With r²SCAN, we obtain for Hf2ZnB2 [Cmmm] a unit cell volume of 129.8 Å³, a number of formula units Z of 2 and a volume per atom of 12.98 Å³.